Computed values

Within r²SCAN+D4, ordered GaTeCl0.5Br0.5 (space group P-1) (P-1 ordering, 100% unlike pairs) is found to have an energy per atom referenced to the Cm atomic arrangement of -0.365 meV per atom.